[r2SCAN0] rock-salt RbCl in Fm-3m: bulk modulus = 17 GPa; vs measured: bulk modulus 16.2 GPa (single crystal, 298 K, from single-crystal elastic constants)
[r2SCAN meta-GGA] MoAl3 in Fmmm: density = 4.930 g/cm³, mean distance to the nearest neighbour = 2.670 Å, mean distance from Mo to its 12 nearest neighbours = 2.767 Å
[HSE06 hybrid DFT] hexagonal GaN, defect pair of an In substitutional on Ga and a Fe substitutional on Ga: net spin moment (charge +1) = 4 μB, net spin moment (charge 0) = 5 μB, net spin moment (charge -1) = 4 μB
[r2SCAN+rVV10] Fr2NaHoCl6 in Fm-3m: nearest neighbours (Ho–Cl) = 2.61 Å, nearest neighbours (Na–Cl) = 2.73 Å, nearest neighbours (Fr–Cl) = 3.77 Å
[r2SCAN+U shifted to the HSE06 gap] CsMoO(P2O7) in P2_1/c: refractive index at 589 nm (along b) = 1.75, refractive index at 589 nm (at 4° from a) = 1.76, refractive index at 589 nm (nearly perpendicular to the ab plane) = 1.83
[r2SCAN meta-GGA] CaAg2GaS4 in I-42m, (100)-oriented surface, 13.6 Å thick: density of states within about 0.2 eV of the Fermi level = 0.370 states/eV per atom
[r2SCAN meta-GGA] FeAl2S4 in I-42m: bulk over shear modulus = 1.75, longitudinal sound speed = 5.68 km/s, transverse sound speed = 3.23 km/s, mean sound speed = 3.59 km/s, Debye temperature = 388 K, minimum lattice thermal conductivity = 0.89 W/(m K)
[r2SCAN with HSE06 band edges] Ca2VO4Cl in Pbcm, Cl antisite on the O site, Wyck. 8e, frac. coords [0.46, 0.23, 0.62] (remark: further charges may be stable): emission width at 300 K (hole capture at charge 0) = 0.69 eV
[r2SCAN+rVV10] R-3c FeBO3(0001) on Pnma Sr2Si(010): work of separation = 2.33 J/m², shortest distance across = 1.73 Å, interface dipole = 3.53 eV
[r2SCAN+U] LiNiO2 in C2/m: mean phonon frequency (Li) = 339 cm-1, mean phonon frequency (Ni) = 307 cm-1, mean phonon frequency (O) = 442 cm-1
[r2SCAN+rVV10] La4GeSbSe2 in P2/m: width of hyperbolic range = 0.00 eV, mean interband ε2 from 800 to 2500 nm = 4.1
[r2SCAN meta-GGA] TaW2 in C2/m: states at Fermi level with spin-orbit coupling = 0.41 per eV per atom, cohesive energy with spin-orbit coupling = 7.66 eV/atom
[r2SCAN meta-GGA] ScRuAuZn in Pmmm: mean Bader charge (Sc) = 1.58 e, mean Bader charge (Ru) = -0.73 e, mean Bader charge (Au) = -1.09 e, mean Bader charge (Zn) = 0.23 e
[r2SCAN meta-GGA] MnRh7 in Fm-3m: mean Bader charge (Mn) = 0.94 e, mean Bader charge (Rh) = -0.13 e
[HSEsol] SrSeO4 in P21/c: formation energy = -1.82 eV/atom; vs measured: formation enthalpy -1.974 eV/atom (298 K)
[r2SCAN+rVV10] K2USb2Se6 in C2/m: energy above hull = 10 meV/atom, cohesive energy = 3.69 eV/atom, density = 4.97 g/cm³, formation energy with spin-orbit coupling = -0.993 eV/atom